At the DFT-PBEsol level, VPd₂Ag (P4/mmm) shows a lowest optical phonon frequency at Γ (imaginary shown as negative) of 99.50 cm⁻¹.
At the DFT-HSE06 level, Ca₃NbSn₂O₉ (P3̄m1) (remark: doubtful: the run may have ended in a false, metastable or unconverged electronic or spin state) shows a lowest optical phonon frequency at Γ (imaginary shown as negative) of -194.3 cm⁻¹.
According to PET-OMAD-S (machine-learned potential), TiMoCN (R3̄m) has a lowest optical phonon frequency at Γ (imaginary shown as negative) of 90.73 cm⁻¹.
According to DFT-r2SCAN, InGa₂AlO₆ (R3̄) has a lowest optical phonon frequency at Γ (imaginary shown as negative) of 116.1 cm⁻¹, an orientation-averaged phonon thermal conductivity at 300 K of 7.504 W/m-K, a phonon thermal conductivity κph in the plane normal to c at 300 K of 7.803 W/m-K and a mean κ_lat of the monoisotopic crystal at T = 300 K of 7.518 W/m-K.